Calculated properties

Formula, Symmetry, Theory, Result
rhombohedral InGa4As5, "R3m, No. 160", GFN1-xTB (tight binding), "unit-cell volume (hexagonal axes, 30 atoms) 727.4 Å³; volume per atom 24.25 Å³"
tetragonal Ir3Si, "I4/mcm, No. 140", DFT (LDA), unit-cell volume (16 atoms) 214.1 Å³
orthorhombic Ca5Sb2Te2, "Cmce, No. 64", r2SCAN+rVV10, unit-cell volume 1118 Å³; number of atoms in the cell 36
Sc2InAl, Fm-3m, DFT-r2SCAN, unit-cell volume 332.8 Å³; number of formula units Z 4
cubic Eu, "Im-3m, No. 229", HSEsol, unit-cell volume (2 atoms) 93.64 Å³; volume per atom 46.82 Å³
triclinic TlGa3Al4I16, "P1, No. 1", DFT-r2SCAN, unit-cell volume 1057 Å³; number of atoms in the cell 24
La2MoC2, Pnma, DFT-r2SCAN, unit-cell volume 398.8 Å³; number of formula units Z 4
orthorhombic NbVMoAl, "Ama2, No. 40", DFT-r2SCAN, unit-cell volume 247.8 Å³; number of formula units Z 4
monoclinic HfWO4, "P21, No. 4", DFT-r2SCAN, unit-cell volume 130.6 Å³; number of atoms in the cell 12
triclinic As3P, "P-1, No. 2", rVV10, unit-cell volume 189.3 Å³; number of formula units Z 2
hexagonal Pb3BiCuSnTe6, "P63, No. 173", DFT-r2SCAN, unit-cell volume (24 atoms) 830.2 Å³; volume per atom 34.59 Å³
CdBi2, I4122, r2SCAN+rVV10, unit-cell volume (Z = 4) 407.6 Å³; volume per atom 33.97 Å³